Computed values

At the vdW-DF2 level, CsCl-type IrZr shows a spin moment of Ir of 0.00 μB.